Computed values

Calculations on Pt at infinite dilution in δ′-NbN [#194] with r2SCAN meta-GGA yield a heat of solution of Pt on Nb's site of 3.81 eV, a heat of solution of Pt on Nb's site at saturation of 4.24 eV and a change of volume by one atom of Pt on Nb's site of 2.9 Å³.